{"compound": "β-Al0.5In0.25Ga1.25O3/β-AlGaO3 on β-Ga2O3(001)", "method": "a dielectric-dependent hybrid with spin–orbit coupling", "remark": "this method failed a lab check: barrier for holes", "VBO (first layer relative to the second layer) [eV]": 0.165}
{"compound": "K0.5Ag0.5Ta0.5Nb0.5O3/LaGaO3 heterostructure, coherently strained to (001)-oriented K0.5Ag0.5Ta0.5Nb0.5O3", "method": "a dielectric-dependent hybrid with spin–orbit coupling", "VBO (first layer relative to the second layer) [eV]": 0.335, "calculated energy gap of the first layer [eV]": 3.114, "calculated energy gap of the second layer [eV]": 5.561}